Calculated properties

ZnNi6Mo [P4/mmm, #123], in the MoPd6Zn lattice / DFT-r2SCAN / lowest zone-centre optic mode frequency (negative when imaginary): 41.55 1/cm